When V2Si2O7 (space group #2) is calculated with hybrid DFT (HSE06) (remark: without scattering by spins), the phonon thermal conductivity along a at 300 K from the BTE with HSE06 force constants is 6.37 W/m-K, the HSE06 phonon thermal conductivity in the b direction at 300 K from Boltzmann transport theory is 6.38 W/m-K, the c-axis κ_l at T = 300 K obtained by solving the BTE at the HSE06 level is 6.29 W/m-K, the κ_L,avg (300 K, isotopically pure, BTE, HSE06) is 6.38 W/m-K and the lattice thermal conductivity along the most conductive direction at 300 K from the Boltzmann transport equation with HSE06 is 6.52 W/m-K.